Calculated properties

Tl₃OsBr₂Cl₆ [C2/m] was studied in r²SCAN+rVV10, where its hole effective mass at 31° from [101] equals 1.7 mₑ, its b-axis hole effective mass equals 2.3 mₑ and its hole effective mass at 20° from [101̄] equals 7.8 mₑ.
Tl₃Mg₂NiF₉ [P3̄m1] was studied in r²SCAN+U, where its effective mass of holes in the a–b plane equals 1.9 mₑ and its m_h* along c equals 1.9 mₑ.
Rb₃Cu₅O₄ [P2₁/c] was studied in r2SCAN, where its b-axis hole effective mass equals 5.0 mₑ, its hole eff. mass (3° from a) equals 6.1 mₑ and its hole effective mass m_h* at 3° from the (001) normal equals 19 mₑ.
Within r2SCAN, LiNdTi2O6 [Pmc21] is found to have a b-axis hole effective mass of 3.3 mₑ, a m_h* along c of 5.4 mₑ and a m_h* along a of 9.1 mₑ.
CoAuS2 [P63/mmc] was studied in r2SCAN, where its effective mass of holes in the a–b plane equals 2.8 mₑ and its m_h* along c equals 0.54 mₑ.
Ra₃In₂O₅Cl₂ [I4/mmm] was studied in r2SCAN, where its effective mass of holes in the a–b plane equals 0.62 mₑ.
Within r2SCAN, BaLuF₅ [C2/c] is found to have a hole effective mass at 12° from [101̄] of 19 mₑ and a hole effective mass at 3° from [101] of 27 mₑ.
CaEu₂V₂O₈ [R3̄m] was studied in r2SCAN, where its m_h* along c equals 41 mₑ.
SrMnSn2Br8 [P2/m] was studied in r²SCAN+U+rVV10, where its hole effective mass at 19° from [101] equals 0.47 mₑ, its hole effective mass at 22° from [101̄] equals 1.7 mₑ and its b-axis hole effective mass equals 4.9 mₑ.
Within r²SCAN+U, beta-NaFeO₂ is found to have a m_h* along c of 4.2 mₑ, a m_h* along a of 5.0 mₑ and a b-axis hole effective mass of 8.1 mₑ.
Ba₄SnP₄ [P4₂/nmc] was studied in r²SCAN+rVV10, where its effective mass of holes in the a–b plane equals 0.85 mₑ and its m_h* along c equals 3.9 mₑ.
Within r²SCAN+rVV10, MgAl2Te4 [I-42m] is found to have an effective mass of holes in the a–b plane of 0.54 mₑ and a m_h* along c of 1.4 mₑ.
Within r2SCAN, AgBS₂O₈ [P4/ncc] is found to have an effective mass of holes in the a–b plane of 10 mₑ and a m_h* along c of 19 mₑ.
C₁₂H₁₂N₂O₇ [P2₁2₁2] was studied in r²SCAN+rVV10, where its m_h* along c equals 1.3 mₑ and its m_h* along a equals 6.5 mₑ.
Within r²SCAN+rVV10, PuTeCl [P2₁/m] is found to have a m_h* along a of 0.98 mₑ and a b-axis hole effective mass of 1.4 mₑ.
NpH₂Br₈ [C2/m] was studied in r²SCAN+rVV10, where its b-axis hole effective mass equals 0.98 mₑ, its hole eff. mass (6° from a) equals 3.8 mₑ and its hole effective mass m_h* at 6° from the (001) normal equals 33 mₑ.